DFT results

Calculations on tetragonal ordered InP0.5As0.5 (I-42d) with PET-OMAD-S (machine-learned potential) yield an incompressibility of 59 GPa.

With r²SCAN, we obtain for cubic AuGaPdSc (F-43m) an incompressibility of 130 GPa.

With r²SCAN, we obtain for MnGa4O8 (C2/m) an incompressibility of 169 GPa.

With r²SCAN+rVV10, we obtain for triclinic NF3·HF (P-1) an incompressibility of 8 GPa.

Calculations on HfTi2Al5 (I4/mmm) with r²SCAN yield an incompressibility of 118 GPa.

Calculations on tetragonal Al2AuTa (P4/mmm) with r²SCAN yield an incompressibility of 163 GPa.

With PBE, Reuss's bound, as under hydrostatic pressure, we obtain for orthorhombic C2CeNi (Amm2) an incompressibility of 135 GPa.

With r²SCAN, we obtain for BaMg3Si2 (C2/m) an incompressibility of 47 GPa.

Calculations on tetragonal KLi2NaTe2 (P4mm) with GGA-PBEsol yield an incompressibility of 23 GPa.

Calculations on tetragonal LuMg2Sr (P4/mmm) with GGA-PBEsol yield an incompressibility of 31 GPa.

Calculations on orthorhombic B2O6S (Ibam) with r²SCAN yield an incompressibility of 82 GPa.

Calculations on tetragonal CCo2MgRu (P4/mmm) with r²SCAN yield an incompressibility of 181 GPa.

Calculations on cubic K2SiH6 (Fm-3m) with PET-OMAD-S (machine-learned potential) yield an incompressibility of 19 GPa.

Calculations on triclinic FO4RbS (P-1) with r²SCAN yield an incompressibility of 19 GPa.

With GGA-PBEsol, we obtain for Ti2Fe3Si (P63/mmc) an incompressibility of 203 GPa.

With r²SCAN, we obtain for Y5TeSe4 (C2/m) an incompressibility of 78 GPa.